Q: What does r2SCAN+SOC give for LaAu4Ag2 (space group I4/mmm)?
A: The unit cell volume (14 atoms) is 280.9 Å³.

Q: What does MACE-MPA-0 (machine-learned potential) give for Hf3TaCN3 (space group Pmmm)?
A: The unit cell volume (Z = 1) is 92.47 Å³ and the volume per atom is 11.56 Å³.

Task: estimate the GGA-PBEsol result for Gd2CuO4 (gadolinium cuprate) (space group I4/mmm).
Answer: unit cell volume (Z = 2) 175.4 Å³

Task: estimate the r²SCAN result for CaOsAsF (space group P4/nmm).
Answer: unit cell volume (Z = 2) 133.0 Å³

Q: What does GGA-PBEsol give for Ni (nickel)?
A: The unit cell volume is 41.73 Å³ and the number of atoms in the cell is 4.

Task: estimate the r²SCAN result for La4Rh7P6 (space group Im-3m).
Answer: unit cell volume (Z = 2) 604.2 Å³

Q: What does GGA-PBE give for CuP2 (copper diphosphide) (space group P21/c)?
A: The unit cell volume is 195.8 Å³, the number of atoms in the cell is 12 and the volume per atom is 16.32 Å³.

Task: estimate the r²SCAN result for PdNiCuSn (space group Pmmm).
Answer: unit cell volume (Z = 1) 56.71 Å³